Computed values

1. Pd14SnTe (P4/mmm): r²SCAN unscreened plasma energy of free electrons 3.64 eV, least unscreened plasma energy over polarisations 3.50 eV, plasmonic quality −ε1/ε2 at 633 nm 0.47, sunlight absorbed by an opaque piece 32 %, daylight through a 10 nm film 24 %, width of hyperbolic range 0.00 eV
2. TbRu2B2 (I4/mmm, tetragonal): r²SCAN (remark: without LO-TO splitting) highest zone-center phonon 585 cm-1
3. Ba3Er2Cu2PtO10 (C2/m, monoclinic), (11-1) surface plane, O termination above BaCu: r²SCAN surface energy 0.9 J/m2
4. BePo (F-43m): HSE assured density-of-states mass of the holes in HSE06 0.44 mₑ
5. RbAgSe (P63/mmc): r²SCAN r2SCAN gap without the coupling 0.62 eV
6. Tl3SmBi2S6 (C2/m, monoclinic): r2SCAN+rVV10 (remark: 4f levels left out) energy above hull 0.0 meV/atom, density 7.09 g/cm³, formation energy with spin-orbit coupling -0.826 eV/atom
7. Cs3BaPb2Br9 (P-3m1, trigonal): r2SCAN + SOC valence spin splitting 0.00 meV, valence spin splitting coefficient α 0.00 eV Å, conduction spin splitting 0.00 meV, conduction spin splitting coefficient α 0.00 eV Å
8. AuCrO4 (P21/m, monoclinic): r2SCAN+U largest spin moment within a sphere 0.13 μB
9. ZnSe(110) on a Ge2ON2(110) substrate: r2SCAN+rVV10 with HSE06 band edges valence offset (film less substrate) 1.10 eV, conduction offset (film less substrate) -1.02 eV
10. C11H10O3 (P21, monoclinic), N-for-O substitution, site 2a at 0.21 1.0 0.91, in equilibrium with the phases into which the crystal would decompose: r2SCAN+rVV10 with HSE06 band edges formation energy with Fermi level at valence band top (charge +1) 2.66 eV, formation energy with Fermi level at valence band top (charge 0) 2.03 eV, formation energy with Fermi level at valence band top (charge -1) 3.67 eV
11. alpha-technetium trichloride: r2SCAN+rVV10 bulk modulus 16 GPa
12. double perovskite Ca2GaNbO6: r²SCAN r2SCAN gap without the coupling 4.26 eV
13. Rb2NaAsF6 (Fm-3m, cubic), neutral As vacancy, 40-atom cell, from the pure elements: MS1 (remark: doubtful: it includes the strain energy of another functional's geometry) formation energy 5.4 eV
14. MoSTe (C2/m, monoclinic), on the lattice of HfSTe: r²SCAN magnetic moment 0.6 μB/atom
15. thallium vanadium sulfide (Tl3VS4) (I-43m, cubic), holes: r2SCAN + SOC Seebeck coefficient at 600 K (doping 1e+18 per cm³) 805 μV/K, Seebeck coefficient at 600 K (doping 1e+19 per cm³) 607 μV/K, Seebeck coefficient at 600 K (doping 1e+20 per cm³) 409 μV/K, Seebeck coefficient at 600 K (doping 1e+21 per cm³) 216 μV/K
16. Ti2NbAl2 (C2/m, monoclinic): r²SCAN largest atomic moment 0.43 μB, magnetisation 0.00 T, size of the spin polarisation at Fermi level 0.00 %, lead of parallel spins over the best other order -5 meV per magnetic atom
17. Sn2Sb2Te4S (P-3m1, trigonal): r2SCAN+rVV10 energy above hull 29 meV/atom, cohesive energy 3.07 eV/atom, density 6.17 g/cm³, formation energy with spin-orbit coupling -0.213 eV/atom
18. ordered Ni2Al0.5Ga0.5SiGe2 (P1, triclinic), 2 + 2 superlattice: GGA-PBEsol formation energy -0.4 eV/atom
19. Pd3AuAl4 (R3, rhombohedral): r²SCAN elastic constant (C15) 1.1 GPa
20. KCu4As2 (R-3m), (10-11) surface, ending in half a plane of As over Cu: r²SCAN work function 3.5 eV
21. SnMoF6 (C2/m, monoclinic): r2SCAN+U (remark: has imaginary modes) most imaginary phonon frequency -83 cm-1, highest phonon frequency 621 cm-1, highest longitudinal phonon frequency at gamma 620 cm-1
22. BaMg2Zn2Ge2 (R-3m, rhombohedral): r²SCAN width of hyperbolic range 0.00 eV, mean interband ε2 from 800 to 2500 nm 19
23. Cs2Pb2Te2Se (C2/m, monoclinic): r2SCAN+rVV10 energy above hull 55 meV/atom, cohesive energy 3.05 eV/atom, density 5.57 g/cm³, formation energy with spin-orbit coupling -0.802 eV/atom
24. 2D heterostructure ZrSSe/HfSe2: r2SCAN+rVV10 with HSE06 band edges electron barrier from the lower sheet into the upper -0.189 eV
25. CaSb3 (P-1, triclinic): r2SCAN+rVV10 mean Bader charge (Ca) 1.41 e, mean Bader charge (Sb) -0.47 e
26. CuHg2GaSe4 (I-42m): GGA-PBEsol volume 25 Å³/atom
27. Ba3Cu2O4Cl2 (Pmma, orthorhombic): r²SCAN shear modulus 28.5 GPa, Young's modulus 73.8 GPa, Poisson ratio 0.29, density 5.35 g/cm³, hydrostatic bulk modulus 58.6 GPa, universal anisotropy index 0.85 [experimental value: density 5.38 g/cm³ (single crystal, 293 K, X-ray density, single-crystal X-ray diffraction)]
28. YVGe (P4/nmm, tetragonal): r²SCAN field gradient Vzz (Y) -1.96 ×10²¹ V/m², field gradient's asymmetry (Y) 0.00, field gradient Vzz (V) 0.85 ×10²¹ V/m², field gradient's asymmetry (V) 0.00, quadrupole coupling size (V) 1.07 MHz, highest NQR line (V) 0.230 MHz
29. aluminum phosphate (AlPO4) (Pnma, orthorhombic): r²SCAN density 3.41 g/cm³, energy above competing phases 61 meV/atom, cohesive energy 5.86 eV/atom [experimental value: AlPO4 (P3121): density 2.57 g/cm³ (printed as specific gravity)]
30. Yb3Pd (Pnma, orthorhombic), isolated Au impurity: r²SCAN (remark: it replaces Pd) heat of solution at saturation -0.03 eV, change of volume 5.0 Å³ per solute atom
31. yttrium oxyorthogermanate (Y2GeO5) (P21/c, monoclinic): r²SCAN electrons per atom (filled shells, O 2p) 5.0, band centre from the valence band top (filled shells, O 2p) -1.83 eV
32. ZrIn2Ga (I4/mmm, tetragonal), (101) surface plane: the study of adsorption in HSE06+D4 (starting from r2SCAN's structures) adsorption energy of H by HSE06+D4 -0.17 eV